Task: estimate the r²SCAN result for silver tantalate [#62].
Answer: conventional cell volume (20 atoms) 242.2 Å³